ThUCu4Si4 (P4/mmm); r2SCAN; unit cell volume: 162.5 Å³; number of atoms in the cell: 10
C2 Y3 (P3̄m1); r2SCAN; cell volume: 106.4 Å³; number of formula units Z: 1
La2 Mo1 Sb1 Se2 (P4̄m2); MACE-MPA-0 (machine-learned potential); volume of the conventional unit cell (Z = 1): 160.1 Å³; volume per atom: 26.68 Å³
In1 Mg1 Ru1 (Amm2); PBEsol; cell volume V (12 atoms): 201.5 Å³; volume per atom: 16.79 Å³
TaTi2S2Se4 (Cm); r2SCAN+D3(BJ); conventional cell volume: 379.6 Å³; number of formula units Z: 2
C1 Ti1 W1 (R3m); PBEsol; cell volume (hexagonal axes): 111.7 Å³; number of atoms in the cell: 9; volume per atom: 12.41 Å³
LiBaSr3B3N6 (R-3m); PBEsol; conventional cell volume (hexagonal axes): 627.6 Å³; number of atoms in the cell: 42
Al1 N2 Sc1 (R3̄m); LDA; volume of the unit cell (hexagonal axes): 229.0 Å³; number of formula units Z: 6